Calculated properties

La<sub>3</sub>N<sub>6</sub>Nb<sub>2</sub> (I4/mmm, tetragonal) (non-spin-polarized) was studied in DFT-r2SCAN, where its B<sub>0</sub> equals 165 GPa.
AsCdO<sub>4</sub>Rb (R-3, rhombohedral) was studied in DFT-r2SCAN, where its ab-plane hole mass equals 5.0 m0.